Within DFT (r2SCAN), Sc6RuGe2 in P-62m is found to have a mean interband ε″ (800–2500 nm) of 35.